Simulation summary

[r2SCAN with HSE06 band edges] Be3Os gate electrode on a-ZrO2 (remark: a learned potential made the glass; doubtful): hole barrier = 4.159 eV
[DFT-HSE06] Ca2GeS4 (space group P21): computed least direct gap = 3.53 eV, computed band gap with spin-orbit coupling = 3.53 eV